AgRhHf4 (space group P4/mmm) by r2SCAN => conventional cell volume 117.4 Å³, number of atoms in the cell 6